Computed values

| Compound | Symmetry | Functional | Density [g/cm³] | Energy above competing phases [meV/atom] | States at Fermi level [per eV per atom] |
|---|---|---|---|---|---|
| DyRh2Si | Cmcm | PBE | 9.26 | -11 | 0.44 |